| Crystal | Space group | Functional | Result |
|---|---|---|---|
| SrAg2Se2 | I4/mmm | MS2 | unit cell volume 230.1 Å³; number of atoms in the cell 10; volume per atom 23.01 Å³ |
| CuPt3O6 | C2/m | r2SCAN+U | unit cell volume 223.4 Å³; number of atoms in the cell 20 |
| Sc3Pd7Au2 | Cmmm | r2SCAN+rVV10 | unit cell volume (Z = 2) 379.7 Å³ |
| NaAlOS | Pmc21 | r2SCAN meta-GGA | unit cell volume (8 atoms) 141.5 Å³ |
| YMgCuAg | F-43m | r2SCAN meta-GGA | unit cell volume (16 atoms) 315.2 Å³ |
| ordered Al4.5In1.5N | P-3m1 | DFT (PBEsol) | unit cell volume 242.5 Å³; number of atoms in the cell 14 |
| magnesium metaborate (MgB2O4) | P21/c | r2SCAN meta-GGA | unit cell volume (56 atoms) 444.1 Å³; volume per atom 7.930 Å³ |
| CsRbLi2Zn2S4 | C2 | DFT-LDA | unit cell volume 426.4 Å³; number of formula units Z 2 |
| BeSe | Fm-3m | GFN1-xTB (tight binding) | unit cell volume (Z = 4) 120.0 Å³ |
| antimony(III) selenide (Sb2Se3) | Cmce | SCAN | unit cell volume 565.8 Å³; number of formula units Z 4 |
| fcc titanium | - | PET-OMat-S (machine-learned potential) | unit cell volume (4 atoms) 68.94 Å³ |
| Mo3InS3 | P63/m | PET-MAD-S 1.6 (machine-learned potential) | unit cell volume (14 atoms) 300.5 Å³; volume per atom 21.46 Å³ |
| CdBe7S5Se3 | P3m1 | r2SCAN meta-GGA | unit cell volume 267.3 Å³; number of formula units Z 1 |
| NbW3S8 | Pmm2 | GFN1-xTB (tight binding) | unit cell volume 202.6 Å³; number of formula units Z 1 |
| NbTa2TiO8 | P-1 | MACE-MPA-0 (machine-learned potential) | unit cell volume (Z = 1) 141.8 Å³ |
| C49 TiSi2 | Cmcm | DFT-LDA | unit cell volume 164.2 Å³; number of formula units Z 4 |